Calculations on MoNiSi in F-43m with BLYP (remark: another spin order may be lower) yield a net magnetic moment of 1.31 μB/formula unit.

Calculations on BaGeSe$_2$ in Pbcm, no. 57 with r²SCAN yield a magnetic moment per formula unit of 0.00 μB.

With r²SCAN, we obtain for SnPtDy in P-62m, no. 189 (remark: 4f moments left out) a magnetic moment of 0.00 μB/formula unit.

Calculations on Al$_8$RuOs$_2$Fe in Pm, no. 6 with LDA yield a magnetic moment of 0.40 μB/formula unit.

With HSE06, we obtain for Ga$_2$Cr$_2$Se$_5$S in Cm, no. 8 (remark: another spin order may be lower) a net magnetic moment of 6.0 μB per formula unit.

Calculations on MgRhAl in P4/nmm with r2SCAN+rVV10 (remark: the magnetic order is undecided) yield a total spin moment per formula unit of 0.22 μB.

Calculations on Zn$_2$Au$_3$Sr in P6/mmm, no. 191 with r²SCAN yield a total spin moment of 0.00 μB/formula unit.

Calculations on Co$_2$U$_3$Si$_7$ in Cmmm, no. 65 with r²SCAN yield a magnetic moment of 0.00 μB per formula unit.

Calculations on U3Si in I4/mcm with r2SCANh (remark: in its own antiferromagnetic order) yield a net moment per formula unit of 0.00 μB.

With r²SCAN, we obtain for Zr$_2$ScB$_4$N in R3m, no. 160 a net moment per formula unit of 0.00 μB.

Calculations on SnAl$_2$As$_2$ in R3m, no. 160 with r2SCAN+rVV10 yield a net magnetic moment per formula unit of 0.00 μB.

With PBEsol+SOC, we obtain for Co$_2$USi$_2$ in P4/nmm, no. 129 a net magnetic moment of 0.15 μB/formula unit.